Experiment gives H2O (Cmc21) a density of 0.92 g/cm³ (ice XI (orthorhombic)). Experiment gives H2O (hexagonal, P63/mmc) a cohesive energy of 3.3365 eV per atom (0 K). We ran r²SCAN+rVV10 on orthorhombic H2O (Cmc2_1) and found that its density ρ is 1.01 g/cm^3, its signed distance to the hull of all other phases (positive above) is -343 meV per atom and its cohesive energy E_c is 3.57 eV atom⁻¹.
When orthorhombic Y3MgNi2Ag (Pmmn) is calculated with r2SCAN meta-GGA, the density ρ is 5.61 g/cm^3, the signed distance to the hull of all other phases (positive above) is 45 meV per atom, the cohesive energy E_c is 4.04 eV atom⁻¹ and the density of states at the Fermi energy is 0.69 per eV per atom.
We ran r²SCAN+rVV10 on TmSb (Fm-3m) and found that its density ρ is 8.55 g/cm^3, its signed distance to the hull of all other phases (positive above) is -304 meV per atom and its density of states at the Fermi energy is 0.11 per eV per atom.
When cubic CuZr4S8 (F-43m) is calculated with DFT (PBE), the density ρ is 3.99 g/cm^3, the signed distance to the hull of all other phases (positive above) is -2 meV per atom, the cohesive energy E_c is 5.51 eV atom⁻¹ and the density of states at the Fermi energy is 0.29 per eV per atom.
When monoclinic Th(PO4)I (P2_1/c) is calculated with r²SCAN+rVV10, the density ρ is 5.54 g/cm^3, the signed distance to the hull of all other phases (positive above) is -18 meV per atom and the cohesive energy E_c is 6.15 eV atom⁻¹.
We ran r2SCAN meta-GGA on trigonal RhIr3B (P3m1) and found that its density ρ is 18.10 g/cm^3, its signed distance to the hull of all other phases (positive above) is 72 meV per atom, its cohesive energy E_c is 6.70 eV atom⁻¹ and its density of states at the Fermi energy is 0.71 per eV per atom.
We ran r²SCAN+U on monoclinic CoZrBr6 (P2_1) and found that its density ρ is 3.67 g/cm^3 and its signed distance to the hull of all other phases (positive above) is 25 meV per atom.
We ran DFT (PBEsol) on CaPdH2 (P4/mmm) and found that its density ρ is 5.26 g/cm^3 and its density of states at the Fermi energy is 0.27 per eV per atom.